{"compound": "InGa5PAs5", "space_group": "P1", "method": "hybrid DFT (HSE06)", "remark": "doubtful: it includes the strain energy of another functional's geometry", "energy of mixing from Ga6PAs5 and In6PAs5 in the Cm structure [meV/atom]": 14.21}